Computed values

Compound  Space group  Method  Cell volume (Z = 1) [Å³]
CoAsO4  P2/m  r2SCAN+rVV10  61.45